[r²SCAN] Zr4SiSb7 (Pm): density of states at the Fermi energy including spin-orbit interaction = 0.25 per eV per atom
[r²SCAN] V6PtGa5 (Immm): density of states at the Fermi energy including spin-orbit interaction = 0.35 per eV per atom
[r²SCAN] Ta6AlSi (Pm-3): density of states at the Fermi energy including spin-orbit interaction = 1.29 per eV per atom, cohesive energy with SOC = 6.89 eV atom⁻¹
[r²SCAN] Cu5Au6Ge (Cmmm): density of states at the Fermi energy including spin-orbit interaction = 0.32 per eV per atom
[r²SCAN] Ca3NiSn4 (Pmmn): density of states at the Fermi energy including spin-orbit interaction = 0.52 per eV per atom
[r2SCAN+rVV10] Bi2AsP (R3m): density of states at the Fermi energy including spin-orbit interaction = 0.14 per eV per atom
[r²SCAN] Pd2PtAg (Cmmm): density of states at the Fermi energy including spin-orbit interaction = 0.98 per eV per atom
[r²SCAN] LiSrNp2O8 (C2/m): density of states at the Fermi energy including spin-orbit interaction = 0.58 per eV per atom
[r2SCAN+rVV10] Cr2RhTe6 (P-31m): density of states at the Fermi energy including spin-orbit interaction = 0.50 per eV per atom
[r2SCAN+rVV10] NbTe4 (P4/ncc): density of states at the Fermi energy including spin-orbit interaction = 0.15 per eV per atom
[r²SCAN] ZrPt2Zn2 (I4/mmm): density of states at the Fermi energy including spin-orbit interaction = 0.41 per eV per atom, cohesive energy with SOC = 4.49 eV atom⁻¹
[r²SCAN] CaTh3N4 (Pm-3m): density of states at the Fermi energy including spin-orbit interaction = 0.23 per eV per atom
[r²SCAN] Zr5Sn3Se (P63/mcm): density of states at the Fermi energy including spin-orbit interaction = 0.35 per eV per atom
[r²SCAN] Ba7CuAu4 (Cm): density of states at the Fermi energy including spin-orbit interaction = 0.66 per eV per atom
[r²SCAN] HfZr3Pt2 (P4mm): density of states at the Fermi energy including spin-orbit interaction = 0.48 per eV per atom, cohesive energy with SOC = 6.29 eV atom⁻¹
[r²SCAN] Ti3Ta2Mn3 (Immm): density of states at the Fermi energy including spin-orbit interaction = 1.04 per eV per atom, cohesive energy with SOC = 4.87 eV atom⁻¹
[r²SCAN] La2RhPt3Ga4 (P-4m2): density of states at the Fermi energy including spin-orbit interaction = 0.57 per eV per atom
[r²SCAN] Ca3Ag3Sn (C2/m): density of states at the Fermi energy including spin-orbit interaction = 0.48 per eV per atom
[r²SCAN] ThMg2 (Fd-3m): density of states at the Fermi energy including spin-orbit interaction = 0.82 per eV per atom
[r²SCAN] BaCu2Sn (R-3m): density of states at the Fermi energy including spin-orbit interaction = 0.33 per eV per atom
[r²SCAN] Cr5Ir6Ga (Immm): density of states at the Fermi energy including spin-orbit interaction = 0.88 per eV per atom
[r²SCAN] IrPtGe2 (Pmc21): density of states at the Fermi energy including spin-orbit interaction = 0.15 per eV per atom
[r²SCAN] Hf2Ni3As3 (Pnma): density of states at the Fermi energy including spin-orbit interaction = 0.47 per eV per atom
[r²SCAN] Sr2Rh3CuSb4 (P-4m2): density of states at the Fermi energy including spin-orbit interaction = 0.49 per eV per atom
[r²SCAN] Zr2WMn3 (R-3m): density of states at the Fermi energy including spin-orbit interaction = 0.59 per eV per atom, cohesive energy with SOC = 4.82 eV atom⁻¹
[r2SCAN+rVV10] CaPtBi (F-43m): density of states at the Fermi energy including spin-orbit interaction = 0.58 per eV per atom